monoclinic hafnia, strontium dopant on a hafnium site (Sr_Hf); r²SCAN with HSE06 band edges (remark: further charges may be stable); (-2/-1) charge transition level above the VBM 1.39 eV; (-2/-1) charge transition level below the CBM 4.29 eV
mohite (dicopper tin trisulfide); DFT (r2SCAN); EFG V_zz (Sn) -10.5 ×10²¹ V/m²; EFG asymmetry parameter η at the Sn site 0.70
Sr2AsBr (space group R-3m, no. 166), biaxially strained by +2.4% in the (0001) plane; DFT (PBEsol) (remark: without LO-TO splitting); top zone-centre optical mode 148 cm-1
RuBa2H6 (space group Fm-3m, no. 225), (110) slab, outermost layer 2 H, subsurface Ba2RuH2; DFT (r2SCAN); perpendicular relaxation of the outermost hydrogen atoms away from the slab's central plane -0.20 Å
Si0.8Zr0.2O1.45N0.36/GaN; r²SCAN with hybrid band edges (remark: a learned potential made the glass); valence-edge offset (barrier for holes) 0.565 eV
Cu2Tl2TeO6 (space group C2/m, no. 12); DFT (r2SCAN); spacing between the uppermost valence band and the next one of like spin 0.07 eV
a-GeSiSe (atomic ratio Ge:Si:Se = 39:17:44); r²SCAN+rVV10 (remark: a learned potential made the glass); density 4.27 g/cm3
X1-lanthanum oxyorthosilicate, native lanthanum interstitial (La_i); r²SCAN with HSE06 band edges; (-2/0) charge transition level above the VBM 5.41 eV; (-2/0) charge transition level below the CBM 0.83 eV
CuNiScY (space group F-43m, no. 216); DFT (r2SCAN); occupation n_3d per Cu atom 9.7; mean energy of the filled copper 3d states measured from the Fermi level -3.35 eV
FeC6N2H4Br2 (space group Pmc21, no. 26); r²SCAN+rVV10; E_f -0.1 eV/atom
MgCa2Ba (space group P4mm, no. 99); DFT (r2SCAN); bulk resistivity times mean free path along the axis where the product is largest 34.5 ×10⁻¹⁶ Ω m²
GaZr6Sb2 (space group P-62m, no. 189); DFT (r2SCAN); L* 76; CIE 1976 a* coordinate 8; CIELAB b* 8; C* 11